PBEsol+DMFT gives TaMoO5 (space group P4/nmm, No. 129) an electronic specific heat coefficient of 14.210 mJ/(mol K²).

PBEsol+DMFT gives Zr2NiSi2 (space group Immm) an electronic specific heat coefficient of 8.980 mJ/(mol K²).